Computed values

Formula, Space group, Theory, Result
NaAgPbSe2, P2/c, hybrid DFT (HSE06), volume of the unit cell (Z = 2) 280.5 Å³
Na2Si25C24H15I, P1, DFT (r2SCAN), volume of the unit cell (Z = 1) 830.1 Å³
SrCaGaTaO₆, I-4, DFT (PBEsol), volume of the unit cell (Z = 2) 237.3 Å³; volume per atom 11.86 Å³
In2PbSn2, Cmcm, DFT (r2SCAN), volume of the unit cell 566.8 Å³; number of formula units Z 4
NbSeTe, P63mc, PBE+D3(BJ), volume of the unit cell (6 atoms) 139.9 Å³
RhSCl, P3m1, r²SCAN+rVV10, volume of the unit cell (3 atoms) 57.42 Å³
WRu₃Ga₂, P-3m1, DFT (r2SCAN), volume of the unit cell (Z = 1) 83.82 Å³; volume per atom 13.97 Å³
GaB₄N₄Sb, Imm2, DFT (PBEsol), volume of the unit cell 184.4 Å³; number of atoms in the cell 20
ScAgGa, P-62m, DFT (PBEsol), volume of the unit cell (Z = 3) 160.7 Å³
Li2SiO3, C2221, DFT (r2SCAN), volume of the unit cell 232.6 Å³; number of formula units Z 4
ordered Zn₀.₇₅Cd₀.₂₅O, P-43m, DFT (PBE), volume of the unit cell 106.7 Å³; number of atoms in the cell 8
Sc₂PdZn, Fm-3m, DFT (r2SCAN), volume of the unit cell 290.7 Å³; number of atoms in the cell 16; volume per atom 18.17 Å³